First-principles data

ordered Ga0.75Al0.25Sb in P-4m2, neutral fluorine in an interstitial position (F_i), 32-atom cell, from the pure elements / SevenNet-0 (machine-learned potential) / defect formation energy -2.29 eV
In2Te3 in Imm2, electrons in the conduction band / HSE06 + SOC / peak relaxation-time-normalized power factor at 300 K with S at least 100 μV K⁻¹ in absolute value 1.3 ×10¹⁰ W/(m K² s) / peak relaxation-time-normalized power factor at 600 K with S at least 100 μV K⁻¹ in absolute value 43 ×10¹⁰ W/(m K² s)
Gd2B5 in P21/c / DFT-r2SCAN / gadolinium 5d occupation number per atom 2.0 / mean energy of the filled gadolinium 5d states measured from the Fermi level -3.00 eV / gadolinium 4f occupation number per atom 7.0 / mean energy of the filled gadolinium 4f states measured from the Fermi level -4.91 eV / boron 2p occupation number per atom 2.4 / mean energy of the filled boron 2p states measured from the Fermi level -4.61 eV
YBi3O4Cl4 in Pmm2 / r²SCAN+rVV10 / mean Y Bader volume 13.0 Å^3 / mean Bi Bader volume 18.2 Å^3 / mean O Bader volume 11.8 Å^3 / mean Cl Bader volume 26.1 Å^3
La2Pd9Al in Cmmm / DFT-r2SCAN / Im ε_inter at ħω = 3 eV 12 / Im ε_inter at ħω = 5 eV 7.0
Nb2AlC on 6H-SiC(000-1) / r²SCAN with HSE06 band edges (remark: this method failed its lab check) / E_c − E_F at the interface 0.36 eV / E_F − E_v at the interface 2.55 eV
Y2Pt2Pd4B in I4/mmm, neutral hydrogen in an interstitial position (H_i), 36-atom cell, from the pure elements / DFT-r2SCAN / defect formation energy 0.75 eV
C14H21N3OS in P-1 / r²SCAN+rVV10 / atomic volume 9.0 Å^3/atom